Calculated properties

compound & symmetry & functional & result \\
\hline
L12 TiRh3 & - & hybrid DFT (HSE06) & conventional cell volume 54.99 Å³; number of formula units Z 1 \\
tetrataenite (NiFe) & - & PET-OMat-S (machine-learned potential) & unit cell volume 22.39 Å³; number of formula units Z 1 \\
ScU3Re8 & P3m1, #156 & MACE-MPA-0 (machine-learned potential) & volume of the unit cell (Z = 1) 216.3 Å³ \\
SrLaPd2 & P4/mmm, #123 & DFT (r2SCAN) & unit-cell volume (Z = 1) 101.6 Å³; volume per atom 25.40 Å³ \\
RbBa2Nb3O10 & P4/mmm, #123 & DFT (r2SCAN) & cell volume V 245.9 Å³; number of formula units Z 1 \\
PdPtIn2 & P4/mmm, #123 & DFT-PBEsol & volume of the unit cell (Z = 1) 69.10 Å³ \\
cesium chlorate (CsClO3) & R3m, #160 & DFT (r2SCAN) & unit cell volume (hexagonal axes) 294.4 Å³; number of atoms in the cell 15; volume per atom 19.63 Å³ \\
strontium orthostannate (Sr2SnO4) & Fddd, #70 & rigid-ion Morse (force field) & unit cell volume (Z = 8) 1027 Å³ \\
Rb3As & P63/mmc & r²SCAN+rVV10 & unit cell volume (Z = 2) 333.8 Å³ \\
simple cubic arsenic & - & PBE+D3(BJ) & cell volume V (1 atom) 19.49 Å³ \\
FrK2Ag2AuBi2 & C2/m, #12 & DFT-PBEsol & cell volume (16 atoms) 521.8 Å³; volume per atom 32.61 Å³ \\
Al5P2AsBi2 & I-4m2, #119 & hybrid DFT (HSE06) & unit cell volume 501.4 Å³; number of atoms in the cell 20 \\